First-principles data

Al3CuHf2 (#194) by DFT (r2SCAN) => unscreened plasma energy of the conduction electrons 3.38 eV, lowest principal unscreened plasma frequency 2.92 eV, ħω of the lowest plasmon 17.80 eV, solar absorptance of an opaque sample 44 %, visible light transmittance of a 10 nm film 21 %, hyperbolic bandwidth 0.00 eV
VFe2Br8 (#12) by r2SCAN+U+rVV10 => separation of the two highest valence bands in the VBM spin channel 0.21 eV
Cs3Pa3US8 (R-3m) by r2SCAN+rVV10 => 5f-projected electron count per U site in the occupied bands 3.0, occupied U 5f band center relative to the Fermi level -0.79 eV, 3p-projected electron count per S site in the occupied bands 4.6, occupied S 3p band center relative to the Fermi level -3.95 eV
ordered Cd0.5Zn0.5In2O4 (#160), biaxial ε_∥ = +1.6%, (0001) plane by hybrid DFT (HSE06) => calculated min. direct gap 2.028 eV, E(ε) − E(0) 5.579 meV per atom, average in-plane stress (σ_xx + σ_yy)/2 (tensile > 0) 4.169 GPa
AuNbZr (#129) by DFT (r2SCAN) => unscreened plasma energy of the conduction electrons 4.63 eV, lowest principal unscreened plasma frequency 3.87 eV, ħω of the lowest plasmon 14.06 eV, solar absorptance of an opaque sample 43 %, visible light transmittance of a 10 nm film 21 %, hyperbolic bandwidth 0.00 eV
TaCu3Te3Se (#160) by r2SCAN+rVV10 and r2SCAN => single-crystal elastic constant C11 78.5 GPa, single-crystal elastic constant C12 25.2 GPa, single-crystal elastic constant C13 20.1 GPa, single-crystal elastic constant C33 65.5 GPa, single-crystal elastic constant C44 23.9 GPa, single-crystal elastic constant C14 0.7 GPa
TiZr2S3H3Br3 (#8) by rSCAN => calculated energy gap 1.69 eV
AuMgO2 (#65) by r2SCAN with spin–orbit coupling (remark: The undoped crystal's own electrons and holes change the coefficient by 10 μV/K or more up to 10²⁰ per cm³ at 300 K, up to 10²⁰ at 600 K and up to 10²¹ at 900 K, and the second set's often at heavier doping and lower temperature too. Those values, of which some even have their sign reversed, hang on the overlap, and on giving electrons and holes the same relaxation time. r2SCAN can close a real gap. HSE06 gives these bands a gap of 0.37 eV) => thermopower S (undoped, a direction, 300 K) 25 μV K⁻¹, thermopower S (undoped, a direction, 600 K) 51 μV K⁻¹, thermopower S (undoped, a direction, 900 K) 72 μV K⁻¹, intrinsic Seebeck coefficient along the b axis at room temperature -119 μV K⁻¹, intrinsic Seebeck coefficient along the b axis at 600 K -110 μV K⁻¹, intrinsic Seebeck coefficient along the b axis at 900 K -105 μV K⁻¹
PdPbTeO6 (#163) by DFT (r2SCAN) => average Bader charge of Pb 1.59 e, average Bader charge of Pd 1.52 e, average Bader charge of Te 3.35 e, average Bader charge of O -1.08 e
Ga3Mn4V2C3 (#15) by DFT (r2SCAN) => average QTAIM atomic volume of V 9.1 Å3, average QTAIM atomic volume of Mn 10.2 Å3, average QTAIM atomic volume of Ga 16.8 Å3, average QTAIM atomic volume of C 10.1 Å3
ordered CaAs0.25P2.75 (#1), biaxial ε_∥ = +1%, (100) plane by MACE-MPA-0 (machine-learned potential) => E(ε) − E(0) 0.829 meV per atom, average in-plane stress (σ_xx + σ_yy)/2 (tensile > 0) 0.578 GPa
Ta2Co (I4/mcm), +3% uniaxial strain along [110] by DFT (r2SCAN) => average strain perpendicular to the loading direction -1.075 %